Simulation summary

crystal & symmetry & system & experimental value & functional & result \\
\hline
CsPbHgCl$_5$ & C2/c & - & - & r²SCAN+rVV10 & electric field gradient (EFG) V$_{zz}$ at cesium nuclei 6.13 ×10²¹ V/m²; asymmetry parameter of the electric field gradient at Cs 0.01; absolute value of the nuclear quadrupole coupling constant of cesium 0.508 MHz; highest nuclear quadrupole resonance frequency of cesium 0.109 MHz; electric field gradient (EFG) V$_{zz}$ at lead nuclei -20.2 ×10²¹ V/m²; asymmetry parameter of the electric field gradient at Pb 0.16 \\
ordered Sc$_{1.5}$In$_{0.5}$N & P6$_3$/mmc & - & - & r²SCAN & wavelength of the reflectance dip 420 nm; reflectivity at the dip wavelength 27 % \\
Ag3PO4 & P-43n & +0.8% uniaxial strain along [001] & - & PBEsol & median energy of optical transitions 6.465 eV; total energy per atom referenced to zero strain 0.117 meV/atom; uniaxial stress (+ tensile, − compressive) 0.402 GPa \\
interface between Ru (0001) and C (111) (diamond structure) & - & - & - & r²SCAN+rVV10 with HSE06 band edges & barrier height Φ$_{Bn}$ 4.00 eV \\
δ-TiH2 & Fm-3m & - & formation enthalpy -144 kJ/mol (cubic, 298 K) & RPBE & ΔE$_f$ -0.39 eV atom⁻¹ \\
BiNi$_2$Te$_2$ & P6$_3$/mmc & - & - & r²SCAN+rVV10 & reflectivity at 450 nm 55 %; reflectivity at 550 nm 54 %; reflectivity at 633 nm 57 %; reflectivity at 650 nm 57 % \\
CaFePN & P4/nmm & - & - & r²SCAN & Fe local moment 1.55 Bohr magnetons; N local moment -0.03 Bohr magnetons \\
Y$_3$Mg$_3$Pt$_2$Cu & P-62m & - & - & PBEsol+SOC & a-axis plasma energy 2.6 eV; ħω_p,c 4.6 eV \\
TlH2Br3 & C2/c & - & - & r²SCAN+rVV10 & energy above the hull (EAH) 21 meV/atom; cohesive energy 2.39 eV atom⁻¹; ρ$_{calc}$ 5.08 g cm⁻³; E$_{form}$ (SOC) -0.446 eV atom⁻¹ \\
SrIn$_8$Bi$_6$ & R-3 & - & - & r²SCAN+rVV10 & closest In–Bi contact distance 3.06 Å; closest Sr–Bi contact distance 3.50 Å \\
FrGdTe$_2$ & R-3m & - & - & r²SCAN+rVV10 & electric field gradient (EFG) V$_{zz}$ at tellurium nuclei -0.127 ×10²¹ V/m²; asymmetry parameter of the electric field gradient at Te 0.24 \\
Li$_8$Au & I4/mmm & - & - & r²SCAN & magnetic moment per atom 0.00 μB/atom \\
RhPd$_3$Ge$_2$ & Pmc2$_1$ & - & - & r²SCAN & theoretical band gap 0.00 eV \\
Sc$_2$Ti$_2$O$_7$ & C2/m & - & - & PBEsol & ε$_s$ 16.1 \\
C$_{16}$H$_{13}$Cl$_2$FN$_2$OS & P-1 & - & - & r²SCAN+rVV10 & energy above the hull (EAH) 318 meV/atom; cohesive energy 4.92 eV atom⁻¹; ρ$_{calc}$ 1.60 g cm⁻³ \\
ordered Ga$_{0.875}$Al$_{0.125}$Sb & F-43m & - & - & r²SCAN & temperature coefficient of the conduction band edge at room temperature (fixed lattice) -0.08 meV/K; zero-point renormalization of the conduction band minimum at fixed lattice parameters -7 meV; CBM renormalization at room temperature without thermal expansion -26 meV \\